r²SCAN run on monoclinic bismuth oxyfluoride in P21/c finished: splitting of the top two valence bands = 0.00 eV
r²SCAN run on Sc2ZrMoO8 in Cmmm, (112) surface, ending in O over 3 O, from the bulk band edges finished: E_vac − E_VBM = 7.22 eV
LDA run on cubic Ba4C3F in Pm-3m finished: E_form = 0.23 eV/atom
r²SCAN run on Rb2KAsF6 in Fm-3m finished: energy above hull (E_hull) = 76 meV atom⁻¹, E_coh per atom = 3.71 eV/atom, density = 3.54 g cm⁻³
r²SCAN run on monoclinic Na5O5Ta in C2/c finished: ⟨V_Bader⟩(Na) = 8.8 Å^3, ⟨V_Bader⟩(Ta) = 11.0 Å^3, ⟨V_Bader⟩(O) = 19.1 Å^3
r²SCAN run on pyrochlore Eu2O7Ti2 finished: Eu 5d electron count per atom (filled states) = 1.1, mean energy of the filled europium 5d states measured from the valence band edge = -3.30 eV, Eu 4f electron count per atom (filled states) = 6.2, mean energy of the filled europium 4f states measured from the valence band edge = -1.02 eV, Ti 3d electron count per atom (filled states) = 1.9, mean energy of the filled titanium 3d states measured from the valence band edge = -3.48 eV
r2SCAN+rVV10 run on AgIn5Te8 in F-43m finished: solar absorptance of an opaque sample = 65 %, luminous transmittance of a 10 nm thick film = 43 %, mean imaginary part of the interband dielectric function from 800 to 2500 nm = 3.1
SOGGA run on rhombohedral C3I3Sb3 in R-3c, pressure: 3 GPa finished: orientationally averaged effective hole mass (harmonic average) = 0.702 m_0
r²SCAN run on orthorhombic CdF8Hg2Tl in Pmmm finished: density of states at the Fermi energy including spin-orbit interaction = 0.09 per eV per atom
r2SCAN with HSE06 band edges run on rhombohedral MoO12Y6 in R-3, C substituting for O (C_O), 18f site at (0.03, 0.22, 0.4), most favorable growth conditions for the defect (remark: further charges may be stable) finished: formation energy (charge +4, Fermi level at VBM) = -5.85 eV, formation energy (charge +3, Fermi level at VBM) = -3.47 eV
r²SCAN run on monoclinic AtK2O6Rb3 in C2/m finished: computed energy band gap = 1.52 eV
LMBJ run on orthorhombic Au2BiK4P in Amm2, -1% [100] uniaxial strain (remark: doubtful) finished: orientationally averaged effective hole mass (harmonic average) = 2.081 m_0
r2SCAN with HSE06 band edges run on chalcopyrite InGaP2 in I-42d, P vacancy, in the growth that favours it most finished: formation energy (charge +3, Fermi level at VBM) = 1.18 eV, formation energy (charge +2, Fermi level at VBM) = 1.32 eV, formation energy (charge +1, Fermi level at VBM) = 1.14 eV, formation energy (charge 0, Fermi level at VBM) = 2.44 eV, formation energy (charge -1, Fermi level at VBM) = 3.78 eV, formation energy (charge -2, Fermi level at VBM) = 5.53 eV
r²SCAN run on L12 Fe3Ga, dilute Si solute (remark: it replaces Ga; with a chemical potential of -0.46 eV for the replaced atom) finished: enthalpy of solution from the pure element = -0.84 eV
HSE run on orthorhombic AsMg2N3 in Cmc21 finished: computed Eg^dir = 4.29 eV, computed band gap with SOC = 4.16 eV, density = 3.85 g cm⁻³, decomposition energy ΔEd (compound minus competing phases) = -87 meV atom⁻¹
r²SCAN run on cubic Ga4Ni13Sc6 in Im-3m finished: bare conduction-electron plasma energy Ep = 2.84 eV, energy of the lowest plasmon mode = 14.20 eV, localized surface plasmon resonance quality factor −ε1/ε2 at 633 nm = 0.32, solar absorptance of an opaque sample = 38 %, luminous transmittance of a 10 nm thick film = 22 %, mean imaginary part of the interband dielectric function from 800 to 2500 nm = 46
r2SCAN+rVV10 run on Cs2AgTaS4 in Fddd, at 300 K finished: size of cubic forces relative to harmonic forces in per cent for classical thermal motion = 20, 4ph percentage of the scattering rate of heat-carrying modes = 25, off-diagonal contribution to lattice thermal conductivity in percent = 23
GGA-PBEsol run on (010) monoclinic AgBi2ClSe3 surface in P21/m, 8.2-Å-thick slab finished: nearest-neighbor distance averaged over all atoms = 2.645 Å, z_max − z_min of the slab's atomic positions = 7.159 Å, minimum interatomic distance = 2.495 Å
HSE run on monoclinic hafnium oxide in P21/c, Vac_O-mediated N_O diffusion, q = -1 finished: migration barrier Em in the [0 1 0] direction = 3.42 eV, highest saddle-point energy for solute jumps = 3.24 eV
GGA-PBEsol run on monoclinic Li6LuSb4Y in C2/m finished: B0 = 47 GPa
r2SCAN+rVV10 shifted to the HSE06 gap run on rhombohedral As2HgK4 in R-3m finished: computed absorption onset energy minus bandgap = 0.66 eV, direct absorption onset at α = 10 μm⁻¹ = 2.46 eV, direct absorption coefficient at 589 nm = 1.1 per μm, η_max of an ideal 0.5 μm thick solar cell (direct transitions only) = 16.8 %
r2SCAN+rVV10 run on Ca3BiTe in Cmce finished: mean on-site force constant Φii of Ca = 58 N/m, mean on-site force constant Φii of Bi = 64 N/m, mean on-site force constant Φii of Te = 75 N/m
r²SCAN run on tetragonal Al7La2Rh in P-4m2 finished: resistivity–mean free path product along the worst axis = 54.3 ×10⁻¹⁶ Ω m²
r²SCAN run on orthorhombic NaNiSe3U in Cmcm finished: Ni-3d N(EF) per eV per Ni atom = 0.64, U-6d N(EF) per eV per U atom = 0.12, U-5f N(EF) per eV per U atom = 1.10, Se-4p N(EF) per eV per Se atom = 0.085
PET-OMat-S (machine-learned potential) run on Pt5Au in P4/mmm, Ni substituting for Pt (site 3 of 3), 1 in 20 finished: substitution energy E_sub = -0.22 eV
vdW-DF-cx run on V3Mo5N8 in P-3m1, As substituting for N (next to 3 Mo and 3 V), 1 in 16 finished: near-Fermi-level density of states (DOS, window half-width ≈ 0.4 eV) = 0.478 states/eV per atom
r²SCAN run on monoclinic Ag2PuS6Sc2 in C2/m finished: energy above hull (E_hull) = 29 meV atom⁻¹, E_coh per atom = 4.67 eV/atom, density = 5.06 g cm⁻³, ΔEf with SOC = -1.515 eV/atom
r²SCAN run on TaPd2 on 6H-SiC(000-1) finished: interfacial energy γ = 1.38 J m-2
r²SCAN run on Hf2SnN MAX phase in P63/mmc finished: reflectivity (450 nm) = 57 %, reflectivity (550 nm) = 56 %, reflectivity (633 nm) = 50 %, reflectivity (650 nm) = 51 %
r2SCANh run on monoclinic Ir5O30Ta9 in C2 finished: computed energy band gap = 2.22 eV
r²SCAN run on rhombohedral Al4FeIr2 in R-3m finished: spectral width of the indefinite-permittivity range = 0.00 eV, mean imaginary part of the interband dielectric function from 800 to 2500 nm = 35
PET-MAD-S 1.6 (machine-learned potential) run on tetragonal At2Cl2Cs2Pb in I4/mmm finished: mean atomic volume = 45.7 Å³ per atom